Simulation summary

Compound & Space group & Case & Method & Remark & Result \\
\hline
HfVO4 & I41md & +1% uniaxial strain along [100] & MACE-MPA-0 (machine-learned potential) & doubtful: the cells may differ in a second way, such as a distortion that only some of them made, so their differences needn't come from the stated change & E$_{strain}$ 2.227 meV per atom; stress along the uniaxial loading direction (positive for tension) 1.381 GPa \\
L12 Pd$_3$Ti & - & +2.4% biaxial strain in (111), no Poisson relaxation & MEAM (force field) & - & E$_{strain}$ 20.12 meV per atom; avg. in-plane stress (+ = tension) 8.384 GPa \\
scandium indium gallium nitride Sc$_2$InGaN$_4$ & #156 & +1.6% [0001] uniaxial strain & DFT-r2SCAN & - & E$_{strain}$ 1.121 meV per atom; stress along the uniaxial loading direction (positive for tension) 1.852 GPa \\
LuScZnIn & I4/mmm & -3% biaxial strain in the (110) plane & PET-MAD-S 1.6 (machine-learned potential) & - & E$_{strain}$ 10.33 meV per atom; avg. in-plane stress (+ = tension) -2.403 GPa \\
ordered Ga$_{0.5}$Al$_{0.5}$Sb & #156 & -1% [0001] uniaxial strain & WC & - & E$_{strain}$ 0.925 meV per atom; stress along the uniaxial loading direction (positive for tension) -1.010 GPa \\
titanium niobium oxide TiNbO$_4$ & #119 & [001] axis strained by +2%, remaining dimensions unchanged & SevenNet-0 (machine-learned potential) & - & E$_{strain}$ 2.170 meV per atom; stress along the uniaxial loading direction (positive for tension) 2.772 GPa \\
vanadium boride V$_3$B$_4$ & #71 & [001] axis strained by +3%, remaining dimensions unchanged & DFT-r2SCAN & doubtful & E$_{strain}$ 14.93 meV per atom \\
Ti-Fe compound Ti$_2$Fe & #139 & (110)-plane biaxial strain: +1% & PET-OMat-S (machine-learned potential) & - & E$_{strain}$ 1.664 meV per atom; avg. in-plane stress (+ = tension) 1.828 GPa \\
ordered BaSe$_{0.25}$Te$_{0.75}$ & #65 & +1.6% biaxial strain in (001), no Poisson relaxation & DFT-r2SCAN & - & E$_{strain}$ 4.940 meV per atom; avg. in-plane stress (+ = tension) 1.131 GPa \\
In2PAs & R3m & +3% biaxial strain in the (0001) plane, other dimensions held & MS1 & - & E$_{strain}$ 20.21 meV per atom; avg. in-plane stress (+ = tension) 3.735 GPa \\
Sr-Pt-Zn compound SrPt$_2$Zn$_3$ & #191 & +1.12% shear deformation between [11-20] and [1-100] & PET-MAD-S 1.6 (machine-learned potential) & - & E$_{strain}$ 0.306 meV per atom; shear stress τ 0.451 GPa \\
quicklime & - & (110)-plane biaxial strain: -1% & DFT-r2SCAN & - & E$_{strain}$ 2.448 meV per atom; avg. in-plane stress (+ = tension) -2.598 GPa \\
Ag-Zn-Al compound Ag$_2$Zn$_5$Al & #55 & (010)-plane biaxial strain: +1% & SevenNet-l3i5 (machine-learned potential) & - & E$_{strain}$ 0.378 meV per atom; avg. in-plane stress (+ = tension) 0.415 GPa \\
CsF$_4$KO$_2$W & #8 & (001)-plane biaxial strain: -1.5% & rev-vdW-DF2 & - & E$_{strain}$ 1.777 meV per atom; avg. in-plane stress (+ = tension) -0.901 GPa \\
Hf-Os-Co compound Hf$_5$Os$_4$Co & #123 & (001)-plane biaxial strain: +1.5% & SevenNet-l3i5 (machine-learned potential) & - & E$_{strain}$ 4.225 meV per atom; avg. in-plane stress (+ = tension) 2.669 GPa \\
tetragonal SrHfO3 & I4/mcm & +4.5% biaxial strain in the (100) plane, other dimensions held & PET-OMat-S (machine-learned potential) & - & E$_{strain}$ 60.37 meV per atom; avg. in-plane stress (+ = tension) 13.87 GPa \\
hexagonal-diamond germanium & #194 & +2.4% biaxial strain in (0001), no Poisson relaxation & MS-PBEl & - & E$_{strain}$ 18.46 meV per atom; avg. in-plane stress (+ = tension) 4.882 GPa \\
Ru-Al compound Ru$_2$Al$_3$ & #139 & (110)-plane biaxial strain: -1.5% & PET-MAD-S 1.6 (machine-learned potential) & - & E$_{strain}$ 7.822 meV per atom; avg. in-plane stress (+ = tension) -6.173 GPa \\
silver aluminium telluride & #31 & (100)-plane biaxial strain: -1.6% & DFT-r2SCAN & - & E$_{strain}$ 3.453 meV per atom; avg. in-plane stress (+ = tension) -1.108 GPa \\
Mg3Sn3Se2Te4 & C2/m & +3% uniaxial strain along [001] & MACE-MPA-0 (machine-learned potential) & - & E$_{strain}$ 3.272 meV per atom; stress along the uniaxial loading direction (positive for tension) 1.186 GPa \\
Ta-W compound Ta$_{11}$W & #65 & (001)-plane biaxial strain: +4.5% & PET-OMAD-S (machine-learned potential) & - & E$_{strain}$ 31.51 meV per atom; avg. in-plane stress (+ = tension) 7.356 GPa \\
gadolinium copper oxide GdCuO$_2$ & #194 & -3% biaxial strain in (0001), no Poisson relaxation & MACE-MPA-0 (machine-learned potential) & - & E$_{strain}$ 23.64 meV per atom; avg. in-plane stress (+ = tension) -8.136 GPa \\
barium copper antimonide BaCuSb & #194 & (10-10)-plane biaxial strain: +1.5% & MS1 & - & E$_{strain}$ 2.850 meV per atom; avg. in-plane stress (+ = tension) 1.301 GPa \\
FMg$_6$NSi$_2$ & #225 & (111)-plane biaxial strain: -0.8% & PET-MAD-S 1.6 (machine-learned potential) & - & E$_{strain}$ 0.992 meV per atom; avg. in-plane stress (+ = tension) -1.317 GPa \\
Pd-Sn compound Pd$_2$Sn$_3$ & #194 & (10-10)-plane biaxial strain: -1.5% & SevenNet-l3i5 (machine-learned potential) & - & E$_{strain}$ 2.161 meV per atom; avg. in-plane stress (+ = tension) -1.024 GPa \\
Nb-Cr-Sn compound Nb$_6$Cr$_2$Sn & #44 & (001)-plane biaxial strain: +3% & PET-MAD-S 1.6 (machine-learned potential) & - & E$_{strain}$ 19.64 meV per atom; avg. in-plane stress (+ = tension) 6.039 GPa \\
AlGa$_3$N$_2$P$_2$ & #8 & +0.75% [010] uniaxial strain & PET-OMat-S+D3(BJ) (machine-learned potential) & - & E$_{strain}$ 0.509 meV per atom; stress along the uniaxial loading direction (positive for tension) 1.471 GPa \\
ordered RuAl$_{0.75}$In$_{2.25}$ & #1 & (001)-plane biaxial strain: -1.2% & DFT-PBEsol & - & E$_{strain}$ 3.312 meV per atom; avg. in-plane stress (+ = tension) -2.197 GPa \\
CSi$_7$ & #25 & -0.8% [100] uniaxial strain & PET-MAD-S 1.6 (machine-learned potential) & - & E$_{strain}$ 0.469 meV per atom; stress along the uniaxial loading direction (positive for tension) -1.148 GPa \\
Hg$_2$S$_2$Te$_3$Zn$_3$ & #160 & (10-10)-plane biaxial strain: -0.5% & Stillinger-Weber (force field) & - & E$_{strain}$ 0.409 meV per atom; avg. in-plane stress (+ = tension) -0.485 GPa \\
tantalum arsenide & #109 & +3.6% shear deformation between [110] and [001] & DFT (LDA) & - & E$_{strain}$ 6.152 meV per atom; shear stress τ 3.391 GPa \\
yttrium scandium nitride YScN$_2$ & #5 & (010)-plane biaxial strain: -2% & MACE-MPA-0+D3(BJ) (machine-learned potential) & - & E$_{strain}$ 14.34 meV per atom; avg. in-plane stress (+ = tension) -9.048 GPa \\